Simulation summary

Calculations on manganese-site chromium (site 1 of 2) in Mn2Fe3 (P4/mmm, tetragonal) (12.5% Cr) with PBEsol+DMFT yield a largest lasting moment of a d shell in the paramagnet of 2.998 μB and a largest instantaneous moment of a d shell of 3.342 μB.
Calculations on the (001) facet of Ti4MnAl3 (P4/mmm, tetragonal) with DFT-r2SCAN yield a surface energy of 2.10 J/m2.
Calculations on La3Pt4Ga7 (C2/m, monoclinic) with DFT-r2SCAN yield a states at the Fermi level of 0.50 per eV per atom.
With r2SCAN+rVV10, we obtain for a self-trapped electron in h-BN (P63/mmc) (remark: The perfect crystal gains by a distortion that a defect or a carrier set off in another calculation, so it is probably unstable at 0 K, and these numbers are for the undistorted form; no self-trapped carrier was found) a trapping energy of 0.00 eV.
Calculations on a boron-site vacancy in r-boron monosulfide (R-3m, rhombohedral) with r2SCAN+rVV10 with HSE06 band edges (remark: further charges may be stable) yield a zero phonon line (hole capture at charge -2) of 2.57 eV, a relaxation energy (hole capture at charge -2) of 0.40 eV, a mean phonon energy (hole capture at charge -2) of 40 meV, a classical barrier to nonradiative capture (hole capture at charge -2) of 3.01 eV, an emission peak if radiative (hole capture at charge -2) of 2.18 eV and an emission width at 300 K (hole capture at charge -2) of 0.37 eV.
With r2SCAN+U+rVV10, we obtain for Cs2KCu2Cl6 (C2/m, monoclinic) a nearest neighbours (Cu–Cl) of 2.19 Å, a nearest neighbours (K–Cl) of 3.02 Å and a nearest neighbours (Cs–Cl) of 3.44 Å.
With r2SCAN+rVV10, we obtain for Cs2NaSe2 (C2/m, monoclinic) a nearest neighbours (Se–Se) of 2.41 Å, a nearest neighbours (Na–Se) of 2.83 Å and a nearest neighbours (Cs–Se) of 3.40 Å.
Calculations on calcium diazenide (I4/mmm, tetragonal) with DFT-r2SCAN yield a largest atomic moment of 0.25 μB, a magnetisation of 0.00 T, a size of the spin polarisation at Fermi level of 0.00 % and a lead of parallel spins over the best other order of -43 meV per magnetic atom.
Calculations on Be vacancy in Cu2BeSnSe4 (I-4) with r2SCAN with HSE06 band edges (remark: further charges may be stable) yield a transition level above valence band (0/-1) of 0.08 eV, a transition level below conduction band (0/-1) of 1.12 eV, a transition level above valence band (-1/-2) of 0.41 eV and a transition level below conduction band (-1/-2) of 0.79 eV.
Calculations on K2LiScI2Br4 (I4/m, tetragonal) with DFT (LDA) (remark: doubtful: it includes the strain energy of another functional's geometry) yield a formation energy of -1.88 eV/atom.
With r2SCAN+rVV10, we obtain for ErSeI (Pmmn, orthorhombic) (at 300 K) a frequency below which heat is carried (50%) of 43 cm-1 and a frequency below which heat is carried (90%) of 121 cm-1.
With DFT-r2SCAN, we obtain for Hf2Ti3TaN6 (C2/m, monoclinic) a bulk modulus of 286 GPa.
With r2SCAN+rVV10, we obtain for Mg3Pb2HgS6 (P3m1, trigonal) (remark: doubtful) a hole mass (harmonic mean over directions) of 0.975 m_e.
Calculations on GeSiC (P3m1) (-2% uniaxial strain along [0001]) with DFT-PBEsol (remark: doubtful) yield an energy relative to the unstrained cell of 3.839 meV/atom.
With DFT-r2SCAN, we obtain for SrGeS2 (Pm, monoclinic) an elastic constant (C46) of -1.4 GPa.
Calculations on SmCrTeO6 (P-31c, trigonal) with r2SCAN+U yield a formation energy of -2.39 eV/atom.